Computed values

HfZr7C4O (R3m) | MS-PBEl | conventional cell volume (hexagonal axes, 39 atoms) 610.7 Å³ | volume per atom 15.66 Å³
CsZnTlF4 (I4mm) | r2SCAN | conventional cell volume (14 atoms) 255.3 Å³
LaZnGa2AlP4O (P63mc) | PBEsol | conventional cell volume (20 atoms) 389.4 Å³
Na2Au (Fddd) | r2SCAN | conventional cell volume 1181 Å³ | number of formula units Z 16
Eu2Mg4AgAu (Amm2) | HSE06 | conventional cell volume (Z = 2) 418.8 Å³ | volume per atom 26.17 Å³
tetragonal perovskite strontium zirconium oxide | r2SCAN+D3(BJ)-ATM | conventional cell volume 276.6 Å³ | number of atoms in the cell 20 | volume per atom 13.83 Å³
CrTaN2 (P63/mmc) | PBEsol | conventional cell volume (8 atoms) 76.64 Å³
SrLaC4 (I41/amd) | r2SCAN | conventional cell volume 426.2 Å³ | number of formula units Z 4
ZrRuAs (P-62m) | PBEsol | conventional cell volume 144.9 Å³ | number of formula units Z 3
titanium orthosilicate (F-43m) | LDA | conventional cell volume 487.3 Å³ | number of formula units Z 4
SeO2 (P41212) | SevenNet-l3i5 (machine-learned potential) | conventional cell volume 193.9 Å³ | number of formula units Z 4 | volume per atom 16.16 Å³
Y2MnRe3Al4C2 (Fmmm) | PBEsol | conventional cell volume (Z = 4) 734.3 Å³
ScCuS2O8 (C2/m) | PBEsol | conventional cell volume 351.9 Å³ | number of formula units Z 2 | volume per atom 14.66 Å³
PtAu (R-3m) | EAM (force field) | conventional cell volume (hexagonal axes, 6 atoms) 95.73 Å³ | volume per atom 15.96 Å³
SrGaInS4 (P4/nbm) | SevenNet-0 (machine-learned potential) | conventional cell volume 356.6 Å³ | number of formula units Z 2
Hf3O3N2 (Cmcm) | r2SCANh | conventional cell volume (32 atoms) 444.8 Å³